DFT results

trigonal zinc titanium nitride ZnTiN2 [P3m1] by r²SCAN → cell volume (4 atoms) 42.32 Å³
monoclinic C5 Ge1 Sn2 [Pm] by GGA-PBEsol → cell volume 117.7 Å³, number of formula units Z 1
rhombohedral vanadium tungsten nitride V12WN3 [R-3] by r²SCAN → cell volume (hexagonal axes) 577.9 Å³, number of formula units Z 3, volume per atom 12.04 Å³
Cs2PdAs2 [Cmcm] by GGA-PBEsol → cell volume (Z = 4) 657.5 Å³
triclinic Bi2 Br5 Ga1 Te2 [P-1] by r²SCAN+rVV10 → cell volume (20 atoms) 653.8 Å³
tetragonal intermetallic Zr2Ni2Sn [P4/mbm] by r²SCAN → cell volume 170.8 Å³, number of formula units Z 2
monoclinic cadmium zinc mercury telluride Cd4ZnHgTe6 [Pm] by PET-OMat-S (machine-learned potential) → cell volume (12 atoms) 423.0 Å³
B2 LaMg by GGA-PBEsol → cell volume (2 atoms) 59.71 Å³
spinel Hf3N4 by PET-OMat-S (machine-learned potential) → cell volume 744.0 Å³, number of atoms in the cell 56
Nb6MoW3 [Amm2] by r²SCAN+D3(BJ) → cell volume (20 atoms) 335.3 Å³, volume per atom 16.77 Å³
tetragonal intermetallic SrMgZnAl2 [I-4m2] by GGA-PBEsol → cell volume (Z = 2) 226.2 Å³
SrPH [R3m] by PBEsol+D3 → cell volume (hexagonal axes) 177.1 Å³, number of formula units Z 3
Y4CuSn3 [I-42m] by r²SCAN → cell volume 410.6 Å³, number of formula units Z 2
trigonal cesium rubidium palladium carbide CsRbPdC2 [P3m1] by HSE06 → cell volume (5 atoms) 142.0 Å³
K2LaRuO6 [Fm-3m] by SCAN → cell volume 607.3 Å³, number of formula units Z 4
monoclinic As1 Cs2 I1 Mg1 [Cc] by LDA → cell volume 796.7 Å³, number of formula units Z 4